With r²SCAN+U and HSE06, we obtain for fresnoite-type Ba2VSi2O8 an εs of 10.6.
Calculations on CdIn4I6 (P4/mnc) with r²SCAN and r²SCAN+rVV10 yield an εs of 46.2.